DFT results

formula, space group, functional, remark, result
Sn2GeSiN4, "I-4, #82", r2SCAN, -, volume of the unit cell 221.2 Å³; number of formula units Z 2
dipotassium monoxide (K2O), "P42/mnm, #136", r2SCAN, -, unit cell volume (Z = 2) 154.4 Å³; volume per atom 25.73 Å³
InAuAs2, P-1, MS-B86bl, -, cell volume 88.07 Å³; number of formula units Z 1; volume per atom 22.02 Å³
PbLuCuSe3, "Cmcm, #63", HSE06, -, cell volume V 568.8 Å³; number of formula units Z 4
CaCu6Ge2, "R-3m, #166", r2SCAN, -, "cell volume (hexagonal axes, Z = 3) 420.7 Å³"
Rb2Au2I3Cl3, "Fmm2, #42", PBE, -, unit cell volume 1510 Å³; number of atoms in the cell 40
AgAu8Cu6, "R-3, #148", PBEsol, -, "cell volume (hexagonal axes, 45 atoms) 719.6 Å³"
CsCl-type AgLa, "Pm-3m, #221", PET-MAD-S 1.6 (machine-learned potential), -, unit-cell volume (Z = 1) 54.69 Å³; volume per atom 27.35 Å³
Cu2MnTiO6, "P1, #1", r2SCAN+U, -, unit cell volume 98.30 Å³; number of atoms in the cell 10
Fe2PtPd, "Pmmm, #47", PBEsol, -, conventional cell volume (Z = 1) 53.20 Å³
In5Se7, "R-3, #148", r2SCAN+rVV10, -, cell volume V (hexagonal axes) 2758 Å³; number of atoms in the cell 108; volume per atom 25.54 Å³
HfPt9In2, "P4/mmm, #123", r2SCAN, -, cell volume V (Z = 1) 193.7 Å³
ScZrAs4, "Pmn21, #31", r2SCAN, -, unit cell volume (12 atoms) 229.0 Å³
Ca2NbO3, "C2/m, #12", MACE-MPA-0 (machine-learned potential), -, unit cell volume 152.6 Å³; number of formula units Z 2
Sc4Ir3, "R-3m, #166", r2SCAN, -, cell volume (hexagonal axes) 390.6 Å³; number of atoms in the cell 21
Na4SrS2F2, P4/mmm, PBE+D4, -, conventional cell volume 245.5 Å³; number of atoms in the cell 9; volume per atom 27.28 Å³
LiTi2O4, C2/m, r2SCAN+U, -, volume of the unit cell 302.1 Å³; number of atoms in the cell 28
disodium hexafluorotitanate (Na2TiF6), "P-31m, #162", r2SCAN, -, unit cell volume (Z = 1) 114.6 Å³
ZnIr2Ga, Fm-3m, HSE06, -, volume of the unit cell 217.6 Å³; number of atoms in the cell 16; volume per atom 13.60 Å³
Mg4ZnO5, C2/m, r2SCAN, -, unit-cell volume (20 atoms) 186.6 Å³
SrV3O8, "C2/m, #12", r2SCAN+U, -, unit-cell volume (Z = 2) 338.4 Å³
heptachromium tricarbide (Cr7C3), "Pnma, #62", PBE0, -, unit-cell volume (40 atoms) 434.8 Å³
BaZn, "R-3m, #166", MS2, -, unit cell volume (hexagonal axes) 468.5 Å³; number of formula units Z 6; volume per atom 39.04 Å³
PrIrSi, "P4/nmm, #129", r2SCAN, doubtful: it relaxed to a cell whose proportions differ from the given one's by over 8%, unit cell volume (Z = 2) 127.4 Å³